DFT results

With PET-MAD-S 1.6 (machine-learned potential), we obtain for tetragonal ordered Ge₀.₅Sn₀.₅MoC (space group No. 119) (remark: without LO-TO splitting) a maximum zone-center phonon frequency (no LO-TO splitting) of 576 cm⁻¹.

With r2SCAN with hybrid band edges, we obtain for amorphous Hf0.9Si0.1O2 on monolayer WS2 (remark: a learned potential made the glass; this method failed its lab check) a conduction-band offset ΔEc (Hf₀.₉Si₀.₁O₂ minus WS₂) of 1.896 eV and a valence-band offset ΔEv (barrier for holes from WS₂ into Hf₀.₉Si₀.₁O₂) of 2.495 eV.

With r2SCAN+rVV10, we obtain for amorphous As₃₀Te₂₆Se₂₀S₂₄ (remark: a learned potential made the glass) a constant-volume specific heat (harmonic approximation, 100 K) of 0.217 J g⁻¹ K⁻¹, a constant-volume specific heat (harmonic approximation, 150 K) of 0.257 J g⁻¹ K⁻¹, a constant-volume specific heat (harmonic approximation, 200 K) of 0.278 J g⁻¹ K⁻¹, a constant-volume specific heat (harmonic approximation, 250 K) of 0.290 J g⁻¹ K⁻¹, a constant-volume specific heat (harmonic approximation, 300 K) of 0.297 J g⁻¹ K⁻¹ and a constant-volume specific heat (harmonic approximation, 400 K) of 0.305 J g⁻¹ K⁻¹.

Calculations on the 121Sb Mössbauer parameters of hexagonal La₆PdSb₂ (space group No. 189) with r2SCAN+rVV10 yield a Sb isomer shift relative to InSb of 1.27 mm/s.